TlNpVBr6 (P-31c)
functional: HSE06
calculated E_gap: 3.7 eV

Ti3V3Ga2 (R32)
functional: r²SCAN
11 component of the elastic stiffness tensor in Voigt notation: 218 GPa
12 component of the elastic stiffness tensor in Voigt notation: 85.3 GPa
13 component of the elastic stiffness tensor in Voigt notation: 73.4 GPa
33 component of the elastic stiffness tensor in Voigt notation: 215 GPa
44 component of the elastic stiffness tensor in Voigt notation: 74.8 GPa
14 component of the elastic stiffness tensor in Voigt notation: 9.5 GPa

Sc8C3O (R-3m), neutral C(i) defect, supercell of 48 atoms
functional: HISS
DOS within ~0.4 eV of EF: 0.360 states/eV per atom

EuSn2P2 (R-3m)
functional: r²SCAN+rVV10
Eu 5d contribution to N(EF) in states per eV per Eu atom: 0.14
Eu 4f contribution to N(EF) in states per eV per Eu atom: 0.11
Sn 5s contribution to N(EF) in states per eV per Sn atom: 0.024
Sn 5p contribution to N(EF) in states per eV per Sn atom: 0.028
P 3p contribution to N(EF) in states per eV per P atom: 0.065